{"compound": "tetragonal Ni₁₅RhAl₄", "space_group": "No. 123", "method": "DFT (r2SCAN)", "formation enthalpy [eV per atom]": -0.33}
{"compound": "triclinic PbC₁₂N₄H₁₀Br₂", "space_group": "No. 2", "system": "O substituting for N, Wyckoff 2i, x = 0.49, y = 0.56, z = 0.47, at equilibrium with the decomposition phases", "method": "r2SCAN+rVV10 with HSE06 band edges", "remark": "further charges may be stable", "ΔE_f(q = +1) with the Fermi energy at the VBM [eV]": 1.12, "ΔE_f(q = 0) with the Fermi energy at the VBM [eV]": 1.93, "ΔE_f(q = -1) with the Fermi energy at the VBM [eV]": 5.15}
{"compound": "SrTiO₃", "system": "Be diffusing interstitially, tetragonal, 2+ charge state", "method": "RPA+ on HSE06's orbitals", "remark": "this method missed its lab check", "migration energy for three-dimensional diffusion [eV]": 1.33}
{"compound": "trigonal Gd₂H₂IBr₃", "space_group": "No. 156", "method": "r2SCAN+rVV10 shifted to the HSE06 gap", "refractive index n (λ → ∞)": 2.09, "electronic part of the relative permittivity (ε_el)": 4.37, "index of refraction at 589 nm": 2.15, "zero-frequency electronic birefringence Δn(0)": 0.055, "Δn(589 nm)": 0.065, "Abbe's number": 27}
{"compound": "NaZrS2", "space_group": "R-3m", "method": "DFT (r2SCAN)", "remark": "metallic, and in good metals electrons carry most of the heat", "bulk modulus divided by modulus of rigidity": 1.57, "longitudinal speed of sound [km/s]": 5.67, "transverse sound velocity [km/s]": 3.33, "average sound velocity [km/s]": 3.69, "Debye characteristic temperature [K]": 406, "κ_min [W/mK]": 0.94}
{"compound": "Mg2HgTe3", "space_group": "Cc", "system": "interstitial Te, in the growth that favours it most", "method": "r2SCAN+rVV10 with HSE06 band edges", "remark": "further charges may be stable", "ΔE_f(q = +4) with the Fermi energy at the VBM [eV]": 1.18, "ΔE_f(q = +3) with the Fermi energy at the VBM [eV]": 0.86, "ΔE_f(q = +2) with the Fermi energy at the VBM [eV]": 0.90, "ΔE_f(q = +1) with the Fermi energy at the VBM [eV]": 1.31, "ΔE_f(q = 0) with the Fermi energy at the VBM [eV]": 1.61, "ΔE_f(q = -1) with the Fermi energy at the VBM [eV]": 4.27}
{"compound": "hexagonal Mg(101̄0)/tetragonal YSi₂(103)", "method": "r2SCAN+rVV10", "work of interfacial separation [J m⁻²]": 1.37, "shortest film–substrate distance [angstrom]": 2.56, "junction contact potential [eV]": -0.693}
{"compound": "rhombohedral MgHf₂Rh₄Sn", "space_group": "No. 166", "method": "DFT (r2SCAN)", "plasma frequency ω_p [eV]": 3.74, "v_F,rms [×10⁵ m/s]": 3.85, "λ × ρ_0 [×10⁻¹⁶ Ω m²]": 14.9, "minimum plasma frequency [eV]": 3.74, "highest plasma frequency ω_p in any direction [eV]": 3.75, "electrical resistivity times electron mean free path (ρ·λ) for transport along the best axis [×10⁻¹⁶ Ω m²]": 14.8}
{"compound": "rhombohedral BaSrScBiO₆", "space_group": "No. 146", "method": "DFT (LDA)", "calculated minimum direct band gap [eV]": 2.205}
{"compound": "hexagonal AuSn(101̄1)/cubic RuSi(100)", "method": "r2SCAN+rVV10", "shortest film–substrate distance [angstrom]": 2.54}
{"compound": "rhombohedral FeNiF₆", "space_group": "No. 148", "method": "DFT-PBEsol", "near-Fermi-level density of states (DOS, window half-width ≈ 0.2 eV) [states/eV per atom]": 0.234, "spin polarization near the Fermi level [%]": 69.77, "largest local magnetic moment (spin contribution) [μ_B]": 3.726}
{"compound": "trigonal CaI₂(0001)/hexagonal MoSe₂(0001)", "method": "r2SCAN+rVV10", "work of interfacial separation [J m⁻²]": 0.214, "shortest film–substrate distance [angstrom]": 3.79, "interface dipole potential [eV]": -0.0940}
{"compound": "Co3BeSi4", "space_group": "R-3m", "method": "anisotropic Eliashberg theory in PBEsol", "anisotropic Eliashberg T_c [K]": 0.3}
{"compound": "monoclinic C₁₄H₁₄N₆O", "space_group": "No. 9", "method": "hybrid DFT (HSE06)", "calculated energy gap [eV]": 5.77}
{"compound": "tetragonal BaMgCu", "space_group": "No. 129", "system": "biaxially strained by -2% in the (001) plane", "method": "DFT (r2SCAN)", "remark": "doubtful", "E_strain [meV atom⁻¹]": 3.012}
{"compound": "2H-MoTe₂", "space_group": "No. 194", "system": "-1.5% [11̄00] uniaxial strain", "method": "r2SCAN+rVV10", "calculated energy gap [eV]": 0.89, "measured": "unstrained MoTe2 (P63/mmc): band gap = 1.0 eV (indirect, bulk)"}